HSE06 gives a N-on-O substitution in triclinic Bi<sub>2</sub>S<sub>6</sub>O<sub>21</sub> (P-1, triclinic) (2i Wyckoff site with reduced coordinates (0.26, 0.72, 0.44)) a (0/+1) defect level above the top of the valence band of 0.85 eV, a (0/+1) defect level below the bottom of the conduction band of 5.15 eV, a (-1/0) defect level above the top of the valence band of 1.95 eV and a (-1/0) defect level below the bottom of the conduction band of 4.05 eV.